Calculated properties

According to rVV10, iron diantimonide (I4/mcm) (remark: not the ground state; doubtful) has a cell volume (12 atoms) of 252.2 Å³.